crystal; space group; method; result
CrCo2GaC; P4/mmm; r²SCAN; "energy above hull 90 meV/atom; cohesive energy 4.67 eV/atom; states at Fermi level 0.59 per eV per atom; unenhanced Sommerfeld coefficient 7.00 mJ/(mol K²); density 7.71 g/cm³"
Al3CuMg2; P6_3/mmc, No. 194; r²SCAN; "energy above hull 15 meV/atom; cohesive energy 3.13 eV/atom; states at Fermi level 0.34 per eV per atom; unenhanced Sommerfeld coefficient 4.74 mJ/(mol K²); density 3.18 g/cm³"
AuNb4P2S20; C2/c, No. 15; r²SCAN+rVV10; "energy above hull 0.0 meV/atom; cohesive energy 4.36 eV/atom; states at Fermi level 0.12 per eV per atom; unenhanced Sommerfeld coefficient 7.8 mJ/(mol K²); density 3.50 g/cm³; formation energy with spin-orbit coupling -0.669 eV/atom"
Y2RhPdGa4; Amm2; r²SCAN; "energy above hull 14 meV/atom; cohesive energy 4.49 eV/atom; states at Fermi level 0.51 per eV per atom; unenhanced Sommerfeld coefficient 9.68 mJ/(mol K²); density 7.59 g/cm³"
CeDy2N4Tm; P2/m, No. 10; r²SCAN; "energy above hull 25 meV/atom; states at Fermi level 0.44 per eV per atom; unenhanced Sommerfeld coefficient 8.40 mJ/(mol K²); density 9.71 g/cm³; net moment without the 4f moments of Dy and Tm 0.50 μB per formula unit"
ThRuSb2; P4/nmm; r²SCAN; "energy above hull 10 meV/atom; cohesive energy 5.06 eV/atom; states at Fermi level 0.44 per eV per atom; unenhanced Sommerfeld coefficient 4.20 mJ/(mol K²); density 9.89 g/cm³; formation energy with spin-orbit coupling -0.726 eV/atom"
Nb2Ti2Zr; P2/c, No. 13; r²SCAN; "energy above hull 92 meV/atom; cohesive energy 5.49 eV/atom; states at Fermi level 1.28 per eV per atom; unenhanced Sommerfeld coefficient 15.15 mJ/(mol K²); density 6.62 g/cm³"
Sr2ZnReO6; I4/m; r²SCAN; "energy above hull 19 meV/atom; cohesive energy 5.37 eV/atom; states at Fermi level 0.25 per eV per atom; unenhanced Sommerfeld coefficient 5.8 mJ/(mol K²); density 7.01 g/cm³; formation energy with spin-orbit coupling -2.401 eV/atom"